First-principles data

r²SCAN gives LiSiBO4 (Pc) a magnetic moment of 0.00 μB per atom. r2SCAN+rVV10 with HSE06 band edges predicts that a Zr self-interstitial (Zr$_{\mathrm{i}}$) in ZrMo$_2$O$_8$ (#12) has a unpaired electrons (charge +4) of 0.00, a unpaired electrons (charge +3) of 1, a unpaired electrons (charge +2) of 0.00 and a unpaired electrons (charge +1) of 3. r²SCAN gives Ca2Pt4GeSi3 (P-4m2) a formation energy of -0.96 eV per atom. r2SCAN+rVV10 with HSE06 band edges gives P4mm BaTiO3(110) on Fm-3m Mg2Si(111), fit 2 a valence offset (film less substrate) of -3.29 eV and a conduction offset (film less substrate) of -0.546 eV. r2SCAN+SOC gives arsenopyrite-type FeAsSe (remark: The undoped crystal's own electrons and holes change the coefficient by 10 μV/K or more up to 10¹⁹ per cm³ at 600 K and up to 10²⁰ at 900 K, and the second set's often at heavier doping and lower temperature too. Those values, of which some even have their sign reversed, hang on the gap, and on giving electrons and holes the same relaxation time. r2SCAN usually makes a gap too narrow) a undoped conductivity over relaxation time (300 K) of 6.5e-05 ×10¹⁸ per Ω m s, a undoped conductivity over relaxation time (600 K) of 0.043 ×10¹⁸ per Ω m s and a undoped conductivity over relaxation time (900 K) of 0.48 ×10¹⁸ per Ω m s. r2SCAN+SOC predicts that FrRbAg$_2$Te$_2$ (#164) (shear strain of +3.38% between the [11$\bar{2}$0] and [1$\bar{1}$00] directions) has a theoretical band gap of 0.65 eV. r²SCAN gives SrCo$_3$Si$_2$ (#191) an elastic constant (C11) of 242 GPa, an elastic constant (C12) of 55.9 GPa, an elastic constant (C13) of 118 GPa, an elastic constant (C33) of 252 GPa and an elastic constant (C44) of 106 GPa. r²SCAN gives Sc$_8$CoCu$_2$ (#12) a log moment slope with log volume of 2.16 and a hydrostatic bulk modulus of 71.1 GPa. r2SCAN+U gives the (110) surface of CrTiTaO6 (P42nm) (ending in 3 O over Cr2Ti2Ta2O6, from the bulk band edges) a surface ionization energy of 7.24 eV. r2SCAN+rVV10 gives Zr$_3$TiO$_8$ (#14) a shear modulus of 81.1 GPa and a Young's modulus of 215 GPa. r²SCAN gives Pd$_6$Ag$_5$Au (#12) a unscreened plasma energy of free electrons of 5.86 eV, a least unscreened plasma energy over polarisations of 5.64 eV, a plasmonic quality −ε1/ε2 at 633 nm of 0.41, a sunlight absorbed by an opaque piece of 34 %, a daylight through a 10 nm film of 28 % and a width of hyperbolic range of 0.00 eV. r2SCAN+rVV10 gives NiSe4 (P21/c) a resistivity times mean free path along worst axis of 58.0 ×10⁻¹⁶ Ω m² and a spin polarisation of current of 30 %.